Calculated properties

* RuTaO4 (C2/m), gap: HSE06: r²SCAN, with independent particles thickness for OD 3 at 193 nm 76 nm, Re(ñ) of the film at 193 nm 2.41, film k at 193 nm 1.36